DFT results

With r2SCAN meta-GGA, we obtain for monoclinic Nb2CrO6 (C2/c, no. 15) a TN of 39 K, a magnetic ordering temperature in the mean-field approximation of 267 K, a Curie-Weiss temperature θCW of -266 K, a total magnon bandwidth W_mag of 35 meV and a largest spin-wave velocity of 15 km/s.

With r2SCAN+rVV10, we obtain for Sr4AlSb4 (P42/nmc) a g(EF) of 0.53 per eV per atom.

Calculations on tetragonal Ir12HfSc3 (P4/mmm, no. 123) with r2SCAN meta-GGA yield a real part ε1 of the complex permittivity for 633 nm light of -6.8 and an imaginary part of the dielectric function at 633 nm of 28.

With HSE06 hybrid DFT, we obtain for cubic Bi2Mg6N (Fm-3m, no. 225) a min. optical phonon freq. at Γ (imag. as negative) of 69.17 cm-1.

Calculations on cubic Mg3N2 (magnesium nitride) (Ia-3, no. 206) with r2SCAN meta-GGA yield a net spin moment of 0.00 μ_B/atom.

With r2SCAN+rVV10, we obtain for monoclinic UCl3·6H2O (P2/c, no. 13) an elastic constant C11 of 48.3 GPa, an elastic constant C12 of 21.7 GPa, an elastic constant C13 of 20.1 GPa, an elastic constant C22 of 37.2 GPa, an elastic constant C23 of 12.8 GPa and an elastic constant C33 of 39.8 GPa.

Calculations on amorphous silicon titanium oxide (Ti/(Si+Ti) = 0.07) with r2SCAN+rVV10 (remark: a learned potential made the glass; the cells have voids) yield an electronic contribution to the dielectric constant of 2.20 and a static relative permittivity of 4.06.

With r2SCAN with HSE06 band edges, we obtain for interstitial Cu in wurtzite beryllium telluride (P6_3mc, no. 186) (in the growth that favours it most) a formation energy (EF = Eg/2) of 2.24 eV.

Calculations on AgRuVO6 (C2/c) with r2SCAN meta-GGA yield an energy above hull (E_hull) of 66 meV atom⁻¹, a cohesive energy per atom of 4.80 eV per atom and a mass density of 5.76 g/cc.

With Meep, on r2SCAN with the gap of HSE06, we obtain for tetragonal BaLaCuO5B (P4bm, no. 100) a 365 nm extinction ratio as a wire-grid polarizer of 5.2 dB and a WGP transmittance at 365 nm of 87 %.

With HSE06 hybrid DFT, we obtain for tetragonal PuSrK2F8 (I-4m2, no. 119) a computed smallest direct gap of 3.95 eV.

Calculations on Au (111) on AlF3 (0001), coincidence cell 4 with r2SCAN+rVV10 yield a shortest distance across the interface of 3.04 Å and an interface dipole barrier of 0.186 eV.